First-principles data

## PbO (100)/CaMg<sub>2</sub>N<sub>2</sub> (0001) interface
r²SCAN+rVV10 results
ideal work of separation: 0.376 J/m²
shortest interfacial contact distance: 3.12 angstrom
interface dipole (ID): -0.196 eV

## SiO<sub>2</sub>–B<sub>2</sub>O<sub>3</sub>–Al<sub>2</sub>O<sub>3</sub> glass (78.8 mol% SiO<sub>2</sub>, 15.8 mol% B<sub>2</sub>O<sub>3</sub>, 5.5 mol% Al<sub>2</sub>O<sub>3</sub>)
r²SCAN+rVV10 results
remark: a learned potential made the glass
mass density ρ<sub>m</sub>: 2.133 g/cc
elastic modulus (E): 56.355 GPa
average cation CN: 3.744
average bond length: 1.580 angstrom
energy of formation from the elements: -2.859 eV/atom

## LiYSiO<sub>4</sub> in No. 62
r²SCAN results
effective mass of electrons: 0.61 mₑ

## disodium hydrogen phosphate in No. 14
HSE06 results
computed VBM–CBM gap: 6.8 eV

## tetragonal BaTiO<sub>3</sub> (100)/Si (100)
r²SCAN+rVV10 results
remark: this method missed its lab check
conduction band lineup (BaTiO<sub>3</sub> measured from Si): 0.03 eV

## NbS3 in P21/c, N on S's site, site 4e at 0.13 0.07 0.92
r²SCAN+rVV10 with HSE06 band edges results
0–0 transition energy for hole capture starting from charge state -1: 0.93 eV
Franck-Condon shift d<sub>FC</sub> for capture of a hole by a center of charge -1: 0.33 eV
mean energy of the phonons coupled to hole capture by a centre of charge -1: 34 meV
Huang–Rhys factor S (lower bound, hole capture, q = -1): 9.8
classical barrier ΔE<sub>b</sub> for non-radiative hole capture in the -1 charge state: 0.26 eV
PL peak position for radiative hole capture by the -1 charge state: 0.59 eV

## Sc2TiN3 in Immm
r²SCAN results
computed VBM–CBM gap: 0.0 eV

## La<sub>2</sub>TeI<sub>2</sub> in No. 166
r²SCAN+rVV10 results
per-axis rms displacement of La atoms from equilibrium at 298 K: 0.127 angstrom
per-axis rms displacement of Te atoms from equilibrium at 298 K: 0.122 angstrom
per-axis rms displacement of I atoms from equilibrium at 298 K: 0.138 angstrom

## CaRu<sub>2</sub>SiP in No. 107
r²SCAN results
mean imaginary part of the interband dielectric function from 800 to 2500 nm: 16

## K<sub>2</sub>AcNpTe<sub>4</sub> in No. 10
r²SCAN+rVV10 results
electron effective mass m<sub>e</sub>* along the b direction: 0.58 mₑ
effective electron mass at 5° to the [101] direction: 0.60 mₑ
effective electron mass at 3° to the [10−1] direction: 1.9 mₑ

## ordered K<sub>0.5</sub>Li<sub>0.5</sub>Se in No. 122
r²SCAN+rVV10 results
abs(C<sub>Q</sub>) for Li: 0.090 MHz
highest pure quadrupole resonance frequency of lithium: 0.045 MHz
EFG tensor eigenvalue V<sub>zz</sub> for Se: 51.5 ×10²¹ V/m²
EFG asymmetry parameter η at the Se site: 0.16

## Hg3Se2Cl2 in I213
r²SCAN+rVV10 results
modulus of rigidity: 6 GPa
elastic modulus (E): 17 GPa